Q: What does DFT (r2SCAN) give for hexagonal Hf₂NTi [P6₃/mmc]?
A: The cell volume is 129.1 Å³, the number of formula units Z is 2 and the volume per atom is 16.14 Å³.

Task: estimate the HSE06+D3(BJ) result for trigonal BrClTa [P3m1] (remark: doubtful: the cells may be in different spin or electronic states, so their differences needn't come from the stated change).
Answer: volume of the unit cell 58.56 Å³ and number of atoms in the cell 3